orthorhombic YAlS₃ (#40) by r2SCAN+rVV10 => cell volume V (Z = 4) 506.8 Å³
monoclinic BeCu₂BrCl₃ (#8) by GFN1-xTB (tight binding) => cell volume V (Z = 2) 312.5 Å³
tetragonal GaBP₂ (#115) by MACE-MPA-0 (machine-learned potential) => cell volume V (4 atoms) 62.30 Å³
monoclinic In₂GaBN₄ (#8) by DFT (PBE) => cell volume V (Z = 2) 194.0 Å³, volume per atom 12.12 Å³
orthorhombic Gd₃MnB₅Si₂ (#63) by PBE+U => cell volume V (44 atoms) 605.0 Å³, volume per atom 13.75 Å³
rhombohedral In₆WO₁₂ (#148) by DFT (PBEsol) => cell volume V (hexagonal axes, Z = 3) 702.2 Å³
rhombohedral Ra₃Dy₄O₉ (#155) by DFT (r2SCAN) => cell volume V (hexagonal axes, 48 atoms) 840.0 Å³, volume per atom 17.50 Å³
tetragonal Sr₂Au₂Bi (#127) by r2SCAN+rVV10 => cell volume V 279.7 Å³, number of atoms in the cell 10
tetragonal V₂MoRu (#123) by vdW-DF2 => cell volume V (4 atoms) 59.26 Å³
Ag6CdIn (P4/mmm) by WC => cell volume V 140.5 Å³, number of formula units Z 1
2H-WSe2 (P63/mmc) by GFN1-xTB (tight binding) (remark: doubtful: it relaxed to a cell whose proportions differ from the given one's by over 8%) => cell volume V (6 atoms) 113.1 Å³
hexagonal Fe₃Pt (#194) by DFT (PBEsol) => cell volume V 198.0 Å³, number of atoms in the cell 16
MoRuSi (F-43m) by DFT (PBEsol) => cell volume V (12 atoms) 190.5 Å³
DyIrSn (P-62m) by DFT (r2SCAN) => cell volume V (Z = 3) 188.2 Å³, volume per atom 20.91 Å³
monoclinic Pt₈Ag₃PdGe₄ (#8) by DFT (r2SCAN) => cell volume V 508.2 Å³, number of atoms in the cell 32
Sm3Rh (Pnma) by DFT (r2SCAN) => cell volume V (Z = 4) 455.8 Å³